Computed values

[r²SCAN] ZnTcO3 in R3c, temperature: 300 (remark: without scattering by spins): r2SCAN-BTE phonon thermal conductivity at 300 K, maximised over all directions = 5.00 W m⁻¹ K⁻¹, isotropic average of the lattice thermal conductivity tensor at 300 K without isotopic disorder (phonon Boltzmann equation, r2SCAN meta-GGA) = 4.51 W m⁻¹ K⁻¹, r2SCAN phonon thermal conductivity in the a direction at 300 K from Boltzmann transport theory = 4.22 W m⁻¹ K⁻¹, phonon thermal conductivity along b at 300 K from r²SCAN Boltzmann transport calculations = 4.22 W m⁻¹ K⁻¹, c-axis lattice thermal conductivity at 300 K from the Boltzmann transport equation with r2SCAN = 5.00 W m⁻¹ K⁻¹
[r²SCAN] HgAl2GeSb4 in I-42m, temperature: 300: r2SCAN-BTE phonon thermal conductivity at 300 K, maximised over all directions = 5.07 W m⁻¹ K⁻¹, isotropic average of the lattice thermal conductivity tensor at 300 K without isotopic disorder (phonon Boltzmann equation, r2SCAN meta-GGA) = 4.81 W m⁻¹ K⁻¹, four-phonon (4ph) share of scattering among the phonons responsible for heat transport at 300 K from the Peierls–Boltzmann equation in r2SCAN = 19.5 %, phonon MFP at 50% of cumulative κL at 300 K from the Boltzmann transport equation with r2SCAN = 123.8 nm, r2SCAN phonon thermal conductivity in the a direction at 300 K from Boltzmann transport theory = 5.07 W m⁻¹ K⁻¹, phonon thermal conductivity along b at 300 K from r²SCAN Boltzmann transport calculations = 5.07 W m⁻¹ K⁻¹
[r²SCAN] Li2CuVSe2S2 in Cmm2: r2SCAN-BTE phonon thermal conductivity at 300 K, maximised over all directions = 10.19 W m⁻¹ K⁻¹
[r2SCAN+rVV10] ZnBeTe2 in I-42d, temperature: 300: r2SCAN-BTE phonon thermal conductivity at 300 K, maximised over all directions = 17.13 W m⁻¹ K⁻¹, isotropic average of the lattice thermal conductivity tensor at 300 K without isotopic disorder (phonon Boltzmann equation, r2SCAN meta-GGA) = 17.70 W m⁻¹ K⁻¹, four-phonon (4ph) share of scattering among the phonons responsible for heat transport at 300 K from the Peierls–Boltzmann equation in r2SCAN = 9.8 %, phonon MFP at 50% of cumulative κL at 300 K from the Boltzmann transport equation with r2SCAN = 203.3 nm, r2SCAN phonon thermal conductivity in the a direction at 300 K from Boltzmann transport theory = 17.13 W m⁻¹ K⁻¹, phonon thermal conductivity along b at 300 K from r²SCAN Boltzmann transport calculations = 17.13 W m⁻¹ K⁻¹